Computed values

When MoTeSe (Pbca) is calculated with HSE06 hybrid DFT, the cell volume V is 612.2 Å³, the number of atoms in the cell is 24 and the volume per atom is 25.51 Å³.
We ran SCAN+rVV10 on Ca2La4Sn2CN (I4/mmm) and found that its cell volume V is 523.6 Å³ and its number of atoms in the cell is 20.
When Al3In2NAs4 (Imm2) is calculated with vdW-DF-C09, the cell volume V is 446.1 Å³ and the number of atoms in the cell is 20.
We ran r2SCAN meta-GGA on the barium strontium zirconium oxide BaSrZr2O6 (Fm-3m) and found that its cell volume V is 583.1 Å³, its number of formula units Z is 4 and its volume per atom is 14.58 Å³.
We ran DFT (PBEsol) on AgCuS (P4/nmm) and found that its cell volume V (Z = 2) is 92.26 Å³ and its volume per atom is 15.38 Å³.
We ran r2SCAN meta-GGA on the scandium chloride Sc7Cl10 (C2/m) and found that its cell volume V is 831.0 Å³ and its number of atoms in the cell is 34.
When the zirconium molybdenum oxide ZrMo2O8 (C2/m) is calculated with vdW-DF-cx, the cell volume V (22 atoms) is 327.6 Å³.
We ran PET-MAD-S 1.6+D3(BJ) (machine-learned potential) on ZrSnS4 (Imma) and found that its cell volume V is 560.5 Å³ and its number of formula units Z is 4.
When AlAsSiSe (P3m1) is calculated with r2SCAN+D3(BJ), the cell volume V (Z = 1) is 95.52 Å³.
When the Pt-Cu compound PtCu15 (P-6m2) is calculated with HSE06 hybrid DFT, the cell volume V (Z = 1) is 196.3 Å³ and the volume per atom is 12.27 Å³.
When the Sc-Mn-Zn compound ScMn2Zn4 (I4/mmm) is calculated with r2SCAN meta-GGA (remark: not the ground state; doubtful: two programs disagree under PBEsol), the cell volume V (14 atoms) is 217.7 Å³.
When ordered Ge2.5Si0.5C (R3m) is calculated with r2SCAN+rVV10, the cell volume V (hexagonal axes) is 399.4 Å³, the number of atoms in the cell is 24 and the volume per atom is 16.64 Å³.
We ran PET-OMat-S (machine-learned potential) on the molybdenum germanide Mo5Ge3 (I4/mcm) and found that its cell volume V (32 atoms) is 488.4 Å³.
When the thallium bismuth niobium oxide TlBi2NbO6 (R3) is calculated with r2SCAN meta-GGA, the cell volume V (hexagonal axes, Z = 3) is 521.7 Å³ and the volume per atom is 17.39 Å³.
We ran SevenNet-0 (machine-learned potential) on Ba2CdSbO6 (Fm-3m) and found that its cell volume V is 620.4 Å³ and its number of formula units Z is 4.
We ran WC on the La-Zn compound La3Zn2 (I4/mmm) and found that its cell volume V (10 atoms) is 267.9 Å³ and its volume per atom is 26.79 Å³.